La₄O (Pm3̄m) was studied in r2SCAN+rVV10, where its permittivity at 633 nm (ε1) equals -16 and its permittivity at 633 nm (ε2) equals 15.

Within r²SCAN, AmPt₆B₂ (P6/mmm) is found to have a nearest neighbours (Pt–B) of 2.14 Å and a nearest neighbours (Am–Pt) of 3.11 Å.

Within r²SCAN, the trichromium silicide/aluminum nitride (0001̄) interface is found to have an interface energy of 2.98 J/m².

Within r²SCAN, WIr₂ (P2₁/m) is found to have a formation energy of -0.3 eV per atom.

Within r²SCAN, Rb₂TaPo₃O₁₂ (R3̄m) is found to have a field gradient Vzz (Rb) of -0.23 ×10²¹ V/m², a field gradient's asymmetry (Rb) of 0.00, a quadrupole coupling size (Rb) of 0.745 MHz, a highest NQR line (Rb) of 0.373 MHz, a field gradient Vzz (Ta) of -2.36 ×10²¹ V/m² and a field gradient's asymmetry (Ta) of 0.00.

PuAl₂Si₂ (Imma) was studied in r²SCAN, where its interband ε2 (3 eV) equals 22 and its interband ε2 (5 eV) equals 11.

PdSnSe₃ (C2/m) was studied in r2SCAN+rVV10, where its elastic constant (C11) equals 32.7 GPa, its elastic constant (C12) equals 11.6 GPa, its elastic constant (C13) equals 13.5 GPa, its elastic constant (C22) equals 120 GPa, its elastic constant (C23) equals 21.2 GPa and its elastic constant (C33) equals 37.7 GPa.

Within r²SCAN, Na₄TeO₅ (P1̄) is found to have a bulk modulus of 66 GPa.

Within r2SCAN+U, CsUMoO₆ (Imma) is found to have a magnetic moment of 0.1 μB per atom.

Within r2SCAN-L, BaSr₂Te₃ (P3̄m1) is found to have a calculated smallest direct gap of 2.528 eV.

Within HSE12s, Sc₃GaN (P6₃/mmc) is found to have a volume of 17 Å³ per atom.

SrYAuSi₃ (Fmmm) was studied in r²SCAN, where its interband ε2 (3 eV) equals 13 and its interband ε2 (5 eV) equals 7.6.

KV₂SbO₈ (C2/m) was studied in r2SCAN shifted to the HSE06 gap, where its onset of direct absorption at 1 per μm equals 4.65 eV, its calculated onset above band gap equals 0.30 eV, its onset of direct absorption at 10 per μm equals 5.10 eV, its direct absorption at 589 nm equals 0.00 per μm and its efficiency of an ideal solar cell 0.5 μm thick by direct absorption equals 0.0 %.

Zr₂NbPt (Ama2) was studied in r²SCAN, where its nearest neighbours (Zr–Nb) equals 2.65 Å, its nearest neighbours (Zr–Zr) equals 2.69 Å and its nearest neighbours (Nb–Pt) equals 2.96 Å.

ScTaN₂ (P6₃/mmc) was studied in r²SCAN, where its shear modulus equals 212 GPa and its Young's modulus equals 512 GPa.

Experimentally, Hg2TeO3 (Pma2) has a density of 8.12 g/cm³ (magnolite, X-ray). Hg2TeO3 (Pma2) was studied in r2SCAN+rVV10, where its energy above hull equals 46 meV/atom, its cohesive energy equals 2.78 eV/atom, its density equals 8.21 g/cm³ and its formation energy with spin-orbit coupling equals -0.682 eV/atom.

Within r²SCAN, LiNi₂P₂ (I4/mmm) is found to have a plasma frequency of 4.51 eV, a rms Fermi velocity of 4.53 ×10⁵ m/s, a resistivity times mean free path of 11.3 ×10⁻¹⁶ Ω m², a lowest plasma frequency of 4.42 eV, a highest plasma frequency of 4.55 eV and a resistivity times mean free path along best axis of 11.0 ×10⁻¹⁶ Ω m².

HfPdAuAl (F4̄3m) (NSP calculation) was studied in r²SCAN, where its volume equals 17 Å³ per atom.

BaSrPtAu (P3m1) was studied in r²SCAN, where its plasma frequency equals 4.20 eV, its rms Fermi velocity equals 7.19 ×10⁵ m/s, its resistivity times mean free path equals 21.5 ×10⁻¹⁶ Ω m², its lowest plasma frequency equals 2.66 eV, its highest plasma frequency equals 6.23 eV and its resistivity times mean free path along best axis equals 11.0 ×10⁻¹⁶ Ω m².

Within r²SCAN, Ti₅Sn (P6̄2m) is found to have a states at the Fermi level per eV per atom of its element (Ti 3d) of 1.06, a states at the Fermi level per eV per atom of its element (Sn 5s) of 0.015 and a states at the Fermi level per eV per atom of its element (Sn 5p) of 0.21.

Within HSE06, Cs₂KNpO₄ (P2/m) is found to have a calculated least direct gap of 2.92 eV.

In₃GaO₆(0001) (R3) was studied in r²SCAN, where its surface energy equals 1.3 J/m².

Within HSE06, Y₂BiIrO₈ (Cmmm) is found to have a sizes of the largest moments within atomic spheres (Ir) of 0.88 μB and a sizes of the largest moments within atomic spheres (O) of 0.22 μB.

La₃YCu₂O₈ (P4mm) was studied in r²SCAN, where its hole mass (in the ab plane) equals 0.35 m_e.